Computed values

r2SCAN with HSE06 band edges predicts that Ni on Sn's site in SrSnO3 (space group Cmcm) (in the growth that favours it most) (remark: further charges may be stable) has a formation energy at the VBM for charge state +1 of 0.78 eV, a formation energy at the VBM for charge state 0 of 1.79 eV, a formation energy at the VBM for charge state -1 of 3.96 eV and a formation energy at the VBM for charge state -2 of 6.62 eV.
r2SCAN with HSE06 band edges gives a Sc(In) center in Cu2InO4Sc (space group P-3m1) (defect formation energy minimized over growth conditions) a formation energy at the VBM for charge state 0 of 0.12 eV.